Computed values

Task: estimate the r²SCAN result for Ba2ReTcO6 (space group #225).
Answer: magnetic moment 0.00 μB/formula unit

Q: What does r²SCAN give for Ru2MnGe (space group #123)?
A: The magnetic moment is 3.13 μB/formula unit.

Task: estimate the r2SCAN+U result for NaCrVO5 (space group #15).
Answer: total magnetic moment 0.00 μB/formula unit

Task: estimate the r2SCANh result for TiSnO3 (space group #160).
Answer: magnetic moment 0.00 μB/formula unit

Task: estimate the HSE result for Mg3Se2S (space group P63/mmc).
Answer: magnetic moment 0.00 μB/formula unit

Q: What does r²SCAN give for Ti4Cu2Ga5 (space group P2/m)?
A: The magnetic moment is 0.00 μB per formula unit.

Q: What does r2SCAN+rVV10 give for TiSiCSn (space group #160)?
A: The net moment per formula unit is 0.32 μB.

Task: estimate the DFT-LDA result for millerite (NiS).
Answer: total magnetic moment 0.00 μB/formula unit

Task: estimate the r²SCAN result for NaAgI2 (space group P3m1).
Answer: magnetic moment per formula unit 0.00 μB

Q: What does r²SCAN give for BaPtTaO6 (space group #149)?
A: The net moment per formula unit is 1.00 μB.

Q: What does r²SCAN give for KNaMo2O6 (space group #123)?
A: The magnetic moment per formula unit is 0.00 μB.

Q: What does MS0 give for Co3NiMn4 (space group #229)?
A: The net moment is 17.27 μB per formula unit.

Q: What does r2SCAN+rVV10 give for Nb3Mo11P7S14 (space group #150)?
A: The magnetic moment per formula unit is 0.00 μB.

Task: estimate the r²SCAN result for Ca3LaMnBi5 (space group #11).
Answer: magnetic moment 0.00 μB/formula unit

Q: What does GAM give for Pt8Ni2ZnHg (space group #139) (remark: another spin order may be lower)?
A: The total spin moment per formula unit is 3.41 μB.

Q: What does r2SCAN+rVV10 give for RbSnS4 (space group P21/c)?
A: The net moment per formula unit is 0.00 μB.